We ran GW (G0W0@r2SCAN) on TiZr3Pb4O12 in Cm and found that its quasiparticle weight at valence top is 0.77, its quasiparticle weight at conduction bottom is 0.81 and its computed band gap with spin-orbit coupling is 4.13 eV.